- monoclinic TlOsHCl6 (Cm, No. 8): HSE06 hybrid DFT calculated bandgap 1.55 eV
- cubic Rb2PdH6 (Fm-3m, No. 225): PET-OMat-S+D3(BJ) (machine-learned potential) formation enthalpy -0.26 eV atom⁻¹
- 2H-elemental silicon, biaxially strained by -3% in the (10-10) plane: r2SCAN meta-GGA c 6.145 angstrom, calculated density 2.428 g/cm^3, mean distance to the closest neighbouring atom 2.313 angstrom, minimum distance from Si to its nearest neighbors 2.313 angstrom, maximum first-shell Si–neighbour separation r_max 2.339 angstrom, strain perpendicular to the (10-10) plane 1.495 %; vs measured: unstrained Si (α): density 2.33 g/cm³ (298 K); unstrained Si (δ-Si, α-La type, P63/mmc): a = 3.8, c = 6.28 Å (decompressed from β-Si)
- tetragonal CaNb2Ru3 (P4/mmm, No. 123): mBEEF density of states N(E) averaged over approximately EF ± 0.4 eV 0.598 states/eV per atom
- SrLa2Te3 (P-3m1): r²SCAN+rVV10 Sr 4d contribution to N(EF) in states per eV per Sr atom 0.24, La 5d contribution to N(EF) in states per eV per La atom 0.87, La 4f contribution to N(EF) in states per eV per La atom 0.20, Te 5s contribution to N(EF) in states per eV per Te atom 0.002, Te 5p contribution to N(EF) in states per eV per Te atom 0.042
- 3R-tungsten(IV) selenide, valence-band holes: r²SCAN with spin–orbit coupling (remark: The undoped crystal's own electrons and holes change the coefficient by 10 μV/K or more up to 10¹⁸ per cm³ at 900 K, and the second set's often at heavier doping and lower temperature too. Those values hang on the gap, and on giving electrons and holes the same relaxation time. r2SCAN usually makes a gap too narrow. HSE06 gives these bands a gap of 1.36 eV) Seebeck coefficient S at T = 600 K and doping concentration 1e+18 cm⁻³ 598 uV/K, Seebeck coefficient S at T = 600 K and doping concentration 1e+19 cm⁻³ 402 uV/K, Seebeck coefficient S at T = 600 K and doping concentration 1e+20 cm⁻³ 221 uV/K, Seebeck coefficient S at T = 600 K and doping concentration 1e+21 cm⁻³ 74 uV/K
- monoclinic Pt3Si (C2/m, No. 12), (11-1) facet, Pt termination above PtSi: r2SCAN meta-GGA mean tensile surface stress (τ11 + τ22)/2 4.9 N/m
- tetragonal ZnSnBi2 (I-42d, No. 122): HSE06 hybrid DFT atomic volume 34.8 Å3/atom
- orthorhombic CuScTiS4 (Imma, No. 74): r²SCAN with spin–orbit coupling (remark: The undoped crystal's own electrons and holes change the coefficient by 10 μV/K or more up to 10²⁰ per cm³ at 300 K, up to 10²⁰ at 600 K and up to 10²⁰ at 900 K, and the second set's often at heavier doping and lower temperature too. Those values hang on the overlap, and on giving electrons and holes the same relaxation time. r2SCAN can close a real gap. HSE06 gives these bands a gap of 0.34 eV) intrinsic σ/τ along the a axis at 300 K 4.5 ×10¹⁸ per Ω m s, intrinsic σ/τ along the a axis at 600 K 8.1 ×10¹⁸ per Ω m s, intrinsic σ/τ along the a axis at 900 K 14 ×10¹⁸ per Ω m s, conductivity-to-relaxation-time ratio (undoped, b direction, 300 K) 2.7 ×10¹⁸ per Ω m s, conductivity-to-relaxation-time ratio (undoped, b direction, 600 K) 5.6 ×10¹⁸ per Ω m s, conductivity-to-relaxation-time ratio (undoped, b direction, 900 K) 9.8 ×10¹⁸ per Ω m s
- rhombohedral In3GaPSb3 (R3m, No. 160): DFT (PBEsol) C33 93.73 GPa, C44 21.44 GPa, isotropic Poisson ratio (VRH) 0.290, Vickers hardness predicted by an empirical model 3.596 GPa, aggregate compressional wave velocity VP 3.834 km s⁻¹, transverse sound velocity vt of the polycrystalline aggregate 2.085 km s⁻¹
- tetragonal Sn3Ge5 (P-4m2, No. 115), biaxially strained by -1.5% in the (110) plane: PET-MAD-S 1.6 (machine-learned potential) (remark: without LO-TO splitting) highest-frequency Γ mode without LO–TO splitting 256 cm⁻¹
- hexagonal cesium cadmium tribromide (CsCdBr3) (P63/mmc, No. 194), In dopant on a Cd site: r²SCAN+rVV10 with HSE06 band edges (remark: further charges may be stable) 0–0 transition energy for hole capture starting from charge state -1 2.62 eV, structural relaxation energy after a defect of charge -1 captures a hole 1.16 eV, mean phonon energy of the q → q + 1 hole-capture transition with q = -1 13 meV, lower bound on the HR factor for hole capture at charge -1 92.2, classical barrier for nonradiative hole capture in charge state -1 0.46 eV, PL band maximum ħω_max for radiative capture of a VBM hole in charge state -1 1.46 eV
- monoclinic Rb3La2NpS6 (C2/m, No. 12): r²SCAN+rVV10 net magnetization 0.00 Bohr magnetons per atom
- orthorhombic SrCaTi2O6 (Pmc21, No. 26), CB electrons: HSE06 with spin–orbit coupling (S²σ/τ)_max at T = 300 K subject to abs(S) ≥ 100 μV/K 24 ×10¹⁰ W/(m K² s)
- orthorhombic calcium difluoride, Cl dopant on a F site, 4c site (0.48, 0.25, 0.84), most favorable growth conditions for this defect: r²SCAN with HSE06 band edges (remark: further charges may be stable) formation energy (EF = Eg/2) 1.14 eV
- LiSr4B3N6 (Im-3m): r2SCAN meta-GGA VB1–VB2 splitting 0.00 eV